DFT results

| formula | symmetry | case | functional | remark | result |
|---|---|---|---|---|---|
| NaY(PO₄)F | C2/m, #12 | O self-interstitial (Oᵢ) | r2SCAN with HSE06 band edges | further charges may be stable | zero phonon line (electron capture at charge 0) 3.84 eV; relaxation energy (electron capture at charge 0) 4.18 eV |
| 2H-CuScO2 | P63/mmc | Cu on Sc's site | r2SCAN with HSE06 band edges | - | zero phonon line (hole capture at charge -2) 2.25 eV |
| BaHfSi₃O₉ | P6̄c2, #188 | K-on-Ba substitution (KBa) | r2SCAN with HSE06 band edges | further charges may be stable | zero phonon line (electron capture at charge 0) 5.15 eV; relaxation energy (electron capture at charge 0) 1.48 eV; mean phonon energy (electron capture at charge 0) 72 meV; lower bound on the Huang Rhys factor (electron capture at charge 0) 20.5; classical barrier to nonradiative capture (electron capture at charge 0) 2.28 eV; emission peak if radiative (electron capture at charge 0) 3.67 eV |
| Ba₂ZnBi₂ | Ibam, #72 | O-on-Bi substitution (OBi) | r2SCAN+rVV10 with HSE06 band edges | - | zero phonon line (hole capture at charge 0) 0.37 eV; classical barrier to nonradiative capture (hole capture at charge 0) 0.00 eV |
| Mg₂SnGeN₄ | Pmn2₁, #31 | Mg vacancy (VMg) | r2SCAN with HSE06 band edges | - | zero phonon line (electron capture at charge +2) 1.62 eV; relaxation energy (electron capture at charge +2) 0.39 eV; emission peak if radiative (electron capture at charge +2) 1.23 eV; emission width at 300 K (electron capture at charge +2) 0.43 eV |
| 4H-SnS2 | P63mc | Eu on Sn's site | r2SCAN+rVV10 with HSE06 band edges | - | zero phonon line (electron capture at charge 0) 1.28 eV; relaxation energy (electron capture at charge 0) 0.20 eV; emission peak if radiative (electron capture at charge 0) 1.07 eV; emission width at 300 K (electron capture at charge 0) 0.24 eV |
| Ba2Zr7O16 | R-3 | interstitial Zr | r2SCAN with HSE06 band edges | further charges may be stable | zero phonon line (hole capture at charge +3) 3.71 eV; relaxation energy (hole capture at charge +3) 0.93 eV; mean phonon energy (hole capture at charge +3) 72 meV; lower bound on the Huang Rhys factor (hole capture at charge +3) 12.9; classical barrier to nonradiative capture (hole capture at charge +3) 2.08 eV; emission peak if radiative (hole capture at charge +3) 2.78 eV |
| K2TiO3 | Cmcm | F on O's site, site 8e at 0.37 0 0 | r2SCAN with HSE06 band edges | - | zero phonon line (hole capture at charge 0) 4.26 eV; relaxation energy (hole capture at charge 0) 0.56 eV; mean phonon energy (hole capture at charge 0) 79 meV; lower bound on the Huang Rhys factor (hole capture at charge 0) 7.0; classical barrier to nonradiative capture (hole capture at charge 0) 6.16 eV; emission peak if radiative (hole capture at charge 0) 3.70 eV |
| NdEr₃S₆ | P2₁/m, #11 | N-on-S substitution (NS), reduced coordinates (0.39, 0.25, 0.56), position 2e | r2SCAN with HSE06 band edges | further charges may be stable | zero phonon line (electron capture at charge 0) 1.59 eV; relaxation energy (electron capture at charge 0) 0.68 eV; mean phonon energy (electron capture at charge 0) 26 meV; lower bound on the Huang Rhys factor (electron capture at charge 0) 25.6; classical barrier to nonradiative capture (electron capture at charge 0) 0.31 eV; emission peak if radiative (electron capture at charge 0) 0.92 eV |
| tetragonal dialuminum trisulfide | - | P-on-S substitution (PS), 16h site at (0, 0.02, 0.41) | r2SCAN with HSE06 band edges | further charges may be stable | zero phonon line (electron capture at charge 0) 1.91 eV; relaxation energy (electron capture at charge 0) 0.72 eV; mean phonon energy (electron capture at charge 0) 40 meV; lower bound on the Huang Rhys factor (electron capture at charge 0) 17.9; classical barrier to nonradiative capture (electron capture at charge 0) 0.49 eV; emission peak if radiative (electron capture at charge 0) 1.19 eV |
| lead zirconate titanate 50/50 | R3m, #160 | Fe in an interstitial position (Feᵢ) | HSE06 | further charges may be stable | zero phonon line (electron capture at charge +3) 1.99 eV; mean phonon energy (electron capture at charge +3) 68 meV |
| aluminum(III) oxide | Pna2₁, #33 | O vacancy (VO), Wyck. 4a, frac. coords. 0.02 0.17 0.14 | r2SCAN with HSE06 band edges | - | zero phonon line (electron capture at charge +1) 3.61 eV; relaxation energy (electron capture at charge +1) 2.40 eV; mean phonon energy (electron capture at charge +1) 49 meV; lower bound on the Huang Rhys factor (electron capture at charge +1) 49.1; classical barrier to nonradiative capture (electron capture at charge +1) 0.15 eV; emission peak if radiative (electron capture at charge +1) 1.21 eV |
| SrY₂S₄ | Cmcm, #63 | Zr-on-Y substitution (ZrY) | r2SCAN+rVV10 with HSE06 band edges | further charges may be stable | zero phonon line (hole capture at charge 0) 1.86 eV; relaxation energy (hole capture at charge 0) 0.41 eV; mean phonon energy (hole capture at charge 0) 33 meV; lower bound on the Huang Rhys factor (hole capture at charge 0) 12.5; classical barrier to nonradiative capture (hole capture at charge 0) 1.27 eV; emission peak if radiative (hole capture at charge 0) 1.45 eV |
| SrGa₂Si₂O₈ | C2/c, #15 | Ga antisite on the Sr site (GaSr) | r2SCAN with HSE06 band edges | - | zero phonon line (hole capture at charge -1) 3.09 eV; relaxation energy (hole capture at charge -1) 1.74 eV; mean phonon energy (hole capture at charge -1) 41 meV; classical barrier to nonradiative capture (hole capture at charge -1) 0.26 eV; emission peak if radiative (hole capture at charge -1) 1.35 eV; emission width at 300 K (hole capture at charge -1) 0.77 eV |
| gahnite (zinc aluminate) | - | O vacancy (VO) | HSE06 | further charges may be stable | zero phonon line (electron capture at charge +2) 3.09 eV; relaxation energy (electron capture at charge +2) 1.54 eV; mean phonon energy (electron capture at charge +2) 56 meV; lower bound on the Huang Rhys factor (electron capture at charge +2) 27.4; classical barrier to nonradiative capture (electron capture at charge +2) 0.39 eV; emission peak if radiative (electron capture at charge +2) 1.55 eV |
| zinc gallium sulfide | P4̄2m, #111 | Li-on-Zn substitution (LiZn) | r2SCAN with HSE06 band edges | further charges may be stable | zero phonon line (electron capture at charge 0) 2.40 eV; relaxation energy (electron capture at charge 0) 0.69 eV; mean phonon energy (electron capture at charge 0) 29 meV; lower bound on the Huang Rhys factor (electron capture at charge 0) 23.8; classical barrier to nonradiative capture (electron capture at charge 0) 1.07 eV; emission peak if radiative (electron capture at charge 0) 1.71 eV |
| 2H-tungsten(IV) selenide | P6₃/mmc, #194 | As-on-W substitution (AsW) | DD-RSH-CAM | further charges may be stable | zero phonon line (electron capture at charge 0) 0.94 eV; relaxation energy (electron capture at charge 0) 0.02 eV; emission peak if radiative (electron capture at charge 0) 0.91 eV; emission width at 300 K (electron capture at charge 0) 0.08 eV |
| Sr₄SbAsO | I4mm, #107 | Ni-on-Sr substitution (NiSr), 4b (0, 0.5, 0.16) | r2SCAN+rVV10 with HSE06 band edges | - | zero phonon line (electron capture at charge 0) 1.24 eV; relaxation energy (electron capture at charge 0) 0.38 eV; mean phonon energy (electron capture at charge 0) 27 meV; lower bound on the Huang Rhys factor (electron capture at charge 0) 14.4; classical barrier to nonradiative capture (electron capture at charge 0) 0.48 eV; emission peak if radiative (electron capture at charge 0) 0.86 eV |
| α-trisilicon tetranitride | P31c, #159 | Zn in an interstitial position (Znᵢ) | r2SCAN with HSE06 band edges | further charges may be stable | zero phonon line (electron capture at charge +2) 3.41 eV; relaxation energy (electron capture at charge +2) 1.05 eV; mean phonon energy (electron capture at charge +2) 64 meV; lower bound on the Huang Rhys factor (electron capture at charge +2) 16.5; classical barrier to nonradiative capture (electron capture at charge +2) 1.32 eV; emission peak if radiative (electron capture at charge +2) 2.36 eV |
| orthorhombic germanium disulphide | - | S self-interstitial (Sᵢ) | r2SCAN+rVV10 with HSE06 band edges | further charges may be stable; From another starting structure this defect rearranged the whole cell, so a lower form exists, its energies are upper limits, and its levels may be wrong | zero phonon line (electron capture at charge +1) 2.68 eV; relaxation energy (electron capture at charge +1) 0.93 eV; emission peak if radiative (electron capture at charge +1) 1.75 eV; emission width at 300 K (electron capture at charge +1) 0.54 eV |
| SrMgZnF₆ | P3̄1c, #163 | Sr vacancy (VSr) | r2SCAN with HSE06 band edges | further charges may be stable | zero phonon line (electron capture at charge -1) 4.86 eV; relaxation energy (electron capture at charge -1) 1.69 eV; mean phonon energy (electron capture at charge -1) 62 meV; lower bound on the Huang Rhys factor (electron capture at charge -1) 27.3; classical barrier to nonradiative capture (electron capture at charge -1) 1.48 eV; emission peak if radiative (electron capture at charge -1) 3.17 eV |
| Pb₂B₂O₅ | P1, #1 | Pb self-interstitial (Pbᵢ) | r2SCAN with HSE06 band edges | further charges may be stable | zero phonon line (hole capture at charge +1) 2.17 eV; relaxation energy (hole capture at charge +1) 0.59 eV; mean phonon energy (hole capture at charge +1) 52 meV; classical barrier to nonradiative capture (hole capture at charge +1) 1.07 eV; emission peak if radiative (hole capture at charge +1) 1.58 eV; emission width at 300 K (hole capture at charge +1) 0.47 eV |
| TiGeO₄ | Cmmm, #65 | vanadium-on-Ti substitution | r2SCAN with HSE06 band edges | - | zero phonon line (hole capture at charge 0) 1.70 eV; relaxation energy (hole capture at charge 0) 0.86 eV; mean phonon energy (hole capture at charge 0) 77 meV; lower bound on the Huang Rhys factor (hole capture at charge 0) 11.2; emission peak if radiative (hole capture at charge 0) 0.84 eV |
| phosphoric anhydride | Fdd2, #43 | S-on-O substitution (SO), 16b (0.08, 0.31, 0.02) | r2SCAN with HSE06 band edges | further charges may be stable | zero phonon line (electron capture at charge +1) 5.75 eV; mean phonon energy (electron capture at charge +1) 75 meV; emission peak if radiative (electron capture at charge +1) 4.06 eV |
| zinc-blende aluminium arsenide | F4̄3m, #216 | Ti-on-Al substitution (TiAl) | r2SCAN with HSE06 band edges | - | zero phonon line (electron capture at charge +1) 1.08 eV; relaxation energy (electron capture at charge +1) 0.16 eV; mean phonon energy (electron capture at charge +1) 41 meV; lower bound on the Huang Rhys factor (electron capture at charge +1) 3.8; classical barrier to nonradiative capture (electron capture at charge +1) 1.38 eV; emission peak if radiative (electron capture at charge +1) 0.93 eV |
| NASICON-type NaHf₂(AsO₄)₃ | - | Mo-on-As substitution (MoAs) | r2SCAN with HSE06 band edges | - | zero phonon line (hole capture at charge 0) 4.11 eV; relaxation energy (hole capture at charge 0) 1.46 eV; mean phonon energy (hole capture at charge 0) 86 meV; lower bound on the Huang Rhys factor (hole capture at charge 0) 16.9; classical barrier to nonradiative capture (hole capture at charge 0) 1.21 eV; emission peak if radiative (hole capture at charge 0) 2.65 eV |
| YAG (Y3Al5O12) | Ia-3d | N on O's site | HSE06 | - | zero phonon line (electron capture at charge 0) 3.56 eV; relaxation energy (electron capture at charge 0) 1.24 eV; mean phonon energy (electron capture at charge 0) 68 meV; lower bound on the Huang Rhys factor (electron capture at charge 0) 18.3; classical barrier to nonradiative capture (electron capture at charge 0) 1.07 eV; emission peak if radiative (electron capture at charge 0) 2.31 eV |
| SrBe₃O₄ | P6̄2c, #190 | O self-interstitial (Oᵢ) | r2SCAN with HSE06 band edges | - | zero phonon line (electron capture at charge -1) 3.52 eV; relaxation energy (electron capture at charge -1) 1.53 eV; emission peak if radiative (electron capture at charge -1) 1.99 eV; emission width at 300 K (electron capture at charge -1) 0.83 eV |
| RbAgSe₄ | P2₁2₁2₁, #19 | I-on-Se substitution (ISe), Wyck. 4a, frac. coords. 0.19 0.86 0.1 | r2SCAN+rVV10 with HSE06 band edges | - | zero phonon line (hole capture at charge -1) 1.02 eV; relaxation energy (hole capture at charge -1) 0.47 eV; mean phonon energy (hole capture at charge -1) 7 meV; lower bound on the Huang Rhys factor (hole capture at charge -1) 69.4; classical barrier to nonradiative capture (hole capture at charge -1) 0.16 eV; emission peak if radiative (hole capture at charge -1) 0.55 eV |
| Sr₄Ta₂O₉ | P6₃/m, #176 | Li-on-Sr substitution (LiSr), Wyckoff position 4f (1/3, 2/3, 0.14) | r2SCAN with HSE06 band edges | further charges may be stable | zero phonon line (electron capture at charge 0) 4.80 eV; relaxation energy (electron capture at charge 0) 1.56 eV; mean phonon energy (electron capture at charge 0) 51 meV; classical barrier to nonradiative capture (electron capture at charge 0) 1.68 eV; emission peak if radiative (electron capture at charge 0) 3.24 eV; emission width at 300 K (electron capture at charge 0) 0.76 eV |
| ZnRhF₅ | C2/c, #15 | O-on-F substitution (OF), reduced coordinates (0, 0.12, 0.25), position 4e | r2SCAN with HSE06 band edges | further charges may be stable | zero phonon line (hole capture at charge -1) 2.39 eV; relaxation energy (hole capture at charge -1) 0.73 eV; mean phonon energy (hole capture at charge -1) 47 meV; lower bound on the Huang Rhys factor (hole capture at charge -1) 15.6; classical barrier to nonradiative capture (hole capture at charge -1) 0.94 eV; emission peak if radiative (hole capture at charge -1) 1.66 eV |
| LiInMo₃O₈ | P3m1, #156 | Re-on-Mo substitution (ReMo) | r2SCAN with HSE06 band edges | further charges may be stable | zero phonon line (hole capture at charge 0) 1.51 eV; relaxation energy (hole capture at charge 0) 0.47 eV; mean phonon energy (hole capture at charge 0) 70 meV; lower bound on the Huang Rhys factor (hole capture at charge 0) 6.8; emission peak if radiative (hole capture at charge 0) 1.04 eV |